First-principles data

compound  space group  theory  enthalpy of mixing ΔH$_{mix}$ from the Imm2 end members Zn$_{3}$S$_{2}$Te and Cd$_{3}$S$_{2}$Te [meV/atom]
ZnCd$_{5}$S$_{4}$Te$_{2}$  P1  HSE06  7.347